Calculated properties

We ran r2SCAN on intermetallic FeRuRh$_{10}$ (C2/m) (remark: not the ground state) and found that its cell volume is 327.1 Å³, its number of formula units Z is 2 and its volume per atom is 13.63 Å³.
We ran r2SCAN on intermetallic Nb$_{4}$W$_{5}$Mo (P4/mmm) and found that its cell volume is 165.8 Å³, its number of formula units Z is 1 and its volume per atom is 16.58 Å³.
When Pb$_{6}$Se$_{5}$S (P$\bar{6}$2m) is calculated with MACE-MPA-0 (machine-learned potential), the cell volume is 360.0 Å³ and the number of atoms in the cell is 12.
We ran PBE on the potassium sodium bromide KNa$_{3}$Br$_{4}$ (Pm$\bar{3}$m) and found that its cell volume (8 atoms) is 245.3 Å³.